Calculated properties

formula	space group	functional	remark	result
WO2Br2 (tungsten dibromide dioxide)	Fmm2	r2SCAN+D4	-	magnetic moment 0.00 μB per formula unit
Na3FeP2	Ibam	r²SCAN	-	total magnetic moment 0.00 μB per formula unit
NaOsO3	Pnma	r²SCAN	-	net moment per formula unit 0.00 μB
Mn3Co6Ga2Si	I4/mmm	GGA-PBEsol	another spin order may be lower	total magnetic moment per formula unit 13.05 μB
KAgReBr5Cl	P1	r2SCANh	another spin order may be lower	net magnetic moment per formula unit 3.00 μB
Be2(SO4)F2	I-42d	r²SCAN	-	total spin moment per formula unit 0.00 μB
NdScTe3	Cmcm	r2SCAN+rVV10	4f moments left out	total magnetic moment per formula unit 0.00 μB
Pt8Sb	P-3m1	r²SCAN	-	total magnetic moment per formula unit 0.00 μB
Ba3Al2Sb4	Pnnm	HSE06	-	total magnetic moment per formula unit 0.00 μB
Cs2Cu3SnF12	P21/c	r2SCAN+U	-	total spin moment 0.00 μB/formula unit
Na8Ba3SrMg4(PO4)8	P-3	r²SCAN	-	magnetic moment per formula unit 0.00 μB
FePd12Pt3	Im-3m	r²SCAN	-	magnetic moment 9.00 μB per formula unit
Cu3SiTe4	I-42m	r²SCAN	-	magnetic moment 0.00 μB/formula unit
rock-salt indium(II) selenide	-	r²SCAN	-	total spin moment 0.00 μB per formula unit
IrAu3Zn5	I4mm	r²SCAN	-	magnetic moment 0.00 μB/formula unit
La8AgGa15O36	P2	r2SCANh	-	total spin moment 0.00 μB per formula unit
TmPd4In3	R-3m	GGA-PBE	4f moments left out	magnetic moment per formula unit 0.00 μB
Y3TiO6	Pm	r2SCAN+U	the magnetic order is undecided	total magnetic moment per formula unit 0.33 μB
Hf5Co6Zn	Immm	r²SCAN	-	total spin moment 4.17 μB per formula unit
AgAl3As2Te2	P-4m2	HSEsol	-	net magnetic moment 0.00 μB per formula unit
L21 Ru2HfSn	-	r2SCAN+rVV10	-	net moment 0.00 μB/formula unit
NiGeO3	R-3	r²SCAN	-	total magnetic moment per formula unit 0.00 μB
NaIn2Te4	I422	r2SCAN+rVV10	-	total spin moment 0.00 μB per formula unit
Cs2MgF4	I4/mmm	r²SCAN	-	total magnetic moment 0.00 μB/formula unit